Computed values

| Formula | Space group | Method | Cell volume [Å³] | Number of formula units Z |
|---|---|---|---|---|
| GeSi3O8 | C2/m | rigid-ion Morse (force field) | 206.7 | 2 |